Simulation summary

Crystal; Space group; System; Method; Remark; Result
NbWC2; Pmc21; 2 + 2 superlattice; PBEsol+DMFT; -; "maximum dynamically screened moment of a d shell in the paramagnetic state 0.063 Bohr magnetons; maximum equal-time d-shell moment 1.655 Bohr magnetons; mass enhancement m*/m 1.034"
Cr2GaRbO8; C2/m; point defect O_{i}; r2SCAN with HSE06 band edges; further charges may be stable; "(+1/0) level relative to the valence band maximum 1.71 eV; donor ionization energy (+1/0) 2.05 eV; acceptor ionization energy (0/-1) 3.38 eV; (0/-1) level's depth below the conduction band minimum 0.39 eV"
Nd4O4Se3; Amm2; -; DD-r2SCANH; 4f levels left out; energy by which the lowest direct gap exceeds the band gap with the DD-r2SCANH functional 0.07 eV
SmKF4; Pnma; -; HSEsol; -; highest spin magnetic moment among all atomic sites 4.891 Bohr magnetons
α-Ti4Bi2O11; -; point defect Bi_{i}, under the most favorable growth conditions for the defect; r2SCAN with HSE06 band edges; further charges may be stable; "charge-state +4 formation energy (E_F at the VB maximum) -4.57 eV; charge-state +3 formation energy (E_F at the VB maximum) -3.82 eV; charge-state +1 formation energy (E_F at the VB maximum) 2.46 eV"
Sc2O3; -; Cu migration by the interstitial mechanism, bixbyite, charge +2, unpaired electrons: 1; RPA+ on HSE06's orbitals; this method missed its lab check; barrier to long-range migration in 3D 0.78 eV
Na4MoO5; P21/c; -; DFT (r2SCAN); -; magnetization M 0.00 μB per atom
Ba2TaN3; Cmce; -; r2SCAN shifted to the HSE06 gap; -; "long-wavelength index of refraction 2.37; high-frequency dielectric constant 5.61; real part of the complex refractive index at 589 nm 2.51; long-wavelength birefringence 0.093; birefringence at 589 nm 0.104; Abbe no. 11"
Pd4Fe3; C2/m; -; DFT (r2SCAN); -; compression modulus 176 GPa
Gd4CaO7; P-1; -; DFT (r2SCAN); -; magnetization M 0.29 μB per atom
Eu3Se2O6Cl2; C2; -; r2SCAN shifted to the HSE06 gap; -; "long-wavelength index of refraction 1.93; high-frequency dielectric constant 3.73; real part of the complex refractive index at 589 nm 2.07; long-wavelength birefringence 0.110; birefringence at 589 nm 0.117; absorption threshold for vertical transitions at α = 1 μm⁻¹ 2.52 eV"
Ca4RuO6; R-3c; (01-12) surface, ending in half a plane of Ca over O, from the bulk band edges; DFT (r2SCAN); The ionisation energy lies outside the usual range, so it may be wrong; surface ionization potential 1.22 eV
TiS2; Pa-3; -; HSE06+D3(BJ); doubtful: it includes the strain energy of another functional's geometry; relative energy vs. the C2/m polymorph 73.40 meV atom⁻¹
Cu2LaSb2; Cmme; point defect Bi_{Sb} (4-fold site), 1-in-12 replacement; BEEF-vdW; -; N(E) within ~0.4 eV of E_F 0.335 states/eV per atom
HfV5W2; I4/mmm; -; DFT (PBEsol); without LO-TO splitting; highest Γ-point phonon frequency 280 cm-1
BiPt2Er5; I4/mcm; -; DFT (r2SCAN); -; ρλ product along the least favorable axis 34.8 ×10⁻¹⁶ Ω m²
Ni3MgLa2Ge4; P-4m2; -; DFT (r2SCAN); metallic, and in good metals electrons carry most of the heat; "bulk modulus divided by modulus of rigidity 1.81; P-wave velocity V_P 5.04 km/s; S-wave velocity V_S 2.84 km/s; mean acoustic wave velocity 3.16 km/s; θ_Debye 358 K; minimum lattice thermal conductivity 0.86 W/m-K"
rhombohedral Al4C3; R-3m; +2% biaxial strain in (10-10), no Poisson relaxation; DD-r2SCANH; -; calculated smallest valence-to-conduction band gap at the same k-point 3.093 eV
Pt8YSr3; R3m; -; DFT (r2SCAN); -; "Pt–Pt nearest-neighbor distance 2.70 Å; d_NN(Sr–Pt) 3.17 Å; d_NN(Y–Pt) 3.18 Å"
GaAg3Pd4; I4/mmm; -; DFT (r2SCAN); -; "second-order elastic constant C11 196 GPa; second-order elastic constant C12 93.7 GPa; second-order elastic constant C13 139 GPa; second-order elastic constant C33 158 GPa; second-order elastic constant C44 71.7 GPa; second-order elastic constant C66 34.4 GPa"
Nd2MgNiO6; P21/c; -; r2SCAN+U; -; volume 11.2 Å^3/atom
Li3ScB2O6; P21/c; -; hybrid DFT (HSE06); -; "high-frequency dielectric constant 2.85; index of refraction 1.69; birefringence 0.050; reflectance R (hν < E_g) 0.065; clamped-ion polarisability 10.4 Å³ per formula unit"
CsBrF6; R-3m; +3% uniaxial strain along [0001]; PBEsol+D3(BJ); -; calculated band-gap energy 4.06 eV
SnPb3Se2Te2; R3m; -; mBEEF; doubtful: it includes the strain energy of another functional's geometry; formation energy per atom -0.41 eV atom⁻¹
GaAl3Sb4; P-43m; -; r2SCAN and r2SCAN+rVV10; signs depend on the cell's orientation; electronic contribution to the Pockels coefficient r41 -3.42 pm/V
(100) BiCuBa surface; I41md; t_film = 9.4 Å; DFT (r2SCAN); -; WF 2.76 eV
SnPtCa; Pnma; -; DFT (r2SCAN); -; "rms displacement u_rms of Sn along [100] at T = 298 K 0.094 Å; root-mean-square displacement of tin atoms along b at 298 K 0.083 Å; √⟨u_c²⟩ of Sn at 298 K 0.085 Å"
film of tetragonal IrO2(110) on orthorhombic CrB(010); -; -; r2SCAN+rVV10; -; "ideal work of separation 3.95 J m⁻²; shortest distance across the interface 1.73 Å; work function of the film minus that of the substrate 1.86 eV"
TaCu3TeSe3; R3m; absolute temperature 300 K; DFT (r2SCAN); -; "κ_ph ∥ a 4.3 W/m-K; b-direction phonon thermal conductivity k_ph 4.3 W/m-K; LTC along the c-axis 4.7 W/m-K"
BaNiCu2; R3m; -; hybrid DFT (HSE06); -; calculated band-gap energy 0.00 eV
TiZrNSe; R3m; at the lattice parameters of ZrTiCSe; hybrid DFT (HSE06); -; calculated band-gap energy 0.00 eV
SmKS2; R-3m; absolute temperature 300 K; r2SCAN+rVV10; -; "upper cut-off frequency enclosing 50% of the integrated spectral thermal conductivity κ(ω) for 100 nm grains 76 cm-1; upper cut-off frequency enclosing 90% of the integrated spectral thermal conductivity κ(ω) for 100 nm grains 140 cm-1"